First-principles data

With HSE06 with independent particles, at long wavelengths, we obtain for NiAs-type MgS (P63/mmc) (wavelength: 193) a long-wave refractive index by independent particles on HSE06's bands of 2.22 and a long-wave birefringence by independent particles on HSE06's bands of 0.020. As measured, MgS (Fm-3m) has a refractive index of 2.268 (at 589 nm, 298 K).